HSE06 gives ZnPb₄Se₄Te (space group I4mm, No. 107) (remark: doubtful: it includes the strain energy of another functional's geometry) an enthalpy of formation of -0.51 eV per atom.
r2SCAN predicts that MnCuAl₂ (space group P4/mmm, No. 123) has an absolute value of eQV_zz/h at the copper nucleus of 5.24 MHz, a highest ν_NQR(Cu) of 2.62 MHz and an electric field gradient (EFG) V_zz at aluminum nuclei of -0.02 ×10²¹ V/m².
r2SCAN gives Y2PtAl3 (space group R-3m) a spectral extent of optical hyperbolicity of 0.00 eV and an avg. Im ε_inter for λ from 800 to 2500 nm of 43.
r2SCAN predicts that Ag₂In (space group C2/c, No. 15) has a ρλ along the worst axis of 11.6 ×10⁻¹⁶ Ω m².
PBEsol gives CuCNS (space group P63mc) a static dielectric constant of 5.7.
r2SCAN+rVV10 gives RbCuHfTe₂S (space group Cmcm, No. 63) a Bader partial charge averaged over Rb sites of 0.79 e, a Bader partial charge averaged over Cu sites of 0.32 e, a Bader partial charge averaged over Hf sites of 1.97 e, a Bader partial charge averaged over Te sites of -0.95 e and a Bader partial charge averaged over S sites of -1.17 e.
r2SCAN gives Na2Sc2RhO6 (space group C2/m) an E(VB) − E(VB−1) in the spin channel of the valence-band maximum of 0.18 eV.
r2SCAN gives the (101) surface of γ-CuTi-type ZrAg (terminated by Zr over Ag) an electron work function of 3.28 eV.